First-principles data

Crystal  Space group  Theory  Remark  Result
Pd7Te  Fm-3m  PBEsol  -  magnetic moment per formula unit 0.00 μB
KInO  C2/m  r2SCAN+rVV10  -  net moment per formula unit 0.00 μB
Ba2CoMoO6  Fm-3m  vdW-DF-cx  not the ground state  total magnetic moment 3.0 μB/formula unit
EuMg2Sb2  P-3m1  r²SCAN  -  net magnetic moment 0.00 μB per formula unit
K3TlPa2Te6  C2/m  r2SCAN+rVV10  -  total magnetic moment per formula unit 0.00 μB
Sc4Zr9S24  C2/m  r2SCAN+rVV10  -  net magnetic moment 0.00 μB per formula unit
arsenopyrite-type RuSbTe  -  r²SCAN  -  total magnetic moment per formula unit 0.00 μB
BaSr3In2O6Cl2  Cmm2  r2SCAN+rVV10  -  magnetic moment 0.00 μB/formula unit
Cs16Ag7In8BrCl48  I4/mmm  HSEsol  -  net magnetic moment 0.00 μB per formula unit
FePtNi6  Fm-3m  PBE  another spin order may be lower  net magnetic moment 6.92 μB per formula unit
2H-NbSe2  P63/mmc  r2SCAN+rVV10  the magnetic order is undecided  net magnetic moment 0.88 μB/formula unit
SrIr2O5  P42/mnm  r2SCAN+rVV10  the magnetic order is undecided  total magnetic moment 1.61 μB per formula unit
FeRh4ZnIn2  P4/mmm  HSE12  -  magnetic moment per formula unit 4.69 μB
Al5As3Se3  Pmm2  r2SCAN+rVV10  -  total magnetic moment 0.00 μB per formula unit
NaAgSiF6  P21212  r²SCAN  -  magnetic moment 0.00 μB/formula unit
Cs3TlCa2Br9  P-3m1  r2SCAN+rVV10  -  magnetic moment 0.00 μB/formula unit
TlBi3  Pm-3m  r2SCAN+rVV10  -  net magnetic moment 0.00 μB per formula unit
La3CoO  Pm-3m  MVS  another spin order may be lower  magnetic moment 1.47 μB per formula unit
Ni4CoO8  C2/m  r2SCAN+U  the magnetic order is undecided  total magnetic moment 1.00 μB/formula unit
orthorhombic strontium plumbate  Pnma  r²SCAN  -  net magnetic moment 0.00 μB per formula unit
LiBr3  C2/m  r2SCAN+rVV10  -  magnetic moment per formula unit 0.00 μB
Tl2AgAlF6  Fm-3m  HSE06  -  net moment 0.00 μB/formula unit
TaMoCo  I4mm  HSE06  another spin order may be lower  net moment per formula unit 2.45 μB
L12 Ni3Fe  -  LDA  -  total magnetic moment 4.76 μB per formula unit
K4CdPu3O12  Im-3m  r2SCAN+U  -  magnetic moment per formula unit 6.0 μB
RbIrGe  Cmcm  r²SCAN  -  magnetic moment 0.00 μB/formula unit
Ba2Sb  Fm-3m  r2SCAN+rVV10  -  net moment per formula unit 0.00 μB
MnFe3  P63/mmc  OFR2  -  total spin moment per formula unit 0.00 μB
CoMn  Pm-3m  HSE06  -  magnetic moment 5.76 μB/formula unit
Mg2Mn4S5Se  P3m1  MS2  another spin order may be lower  magnetic moment 20.00 μB/formula unit
Ag5(PO4)Se  P4/nmm  r2SCAN+rVV10  -  net magnetic moment per formula unit 0.00 μB
Pb7PdZr8O24  Cm  B3LYP  the magnetic order is undecided  magnetic moment 2.0 μB/formula unit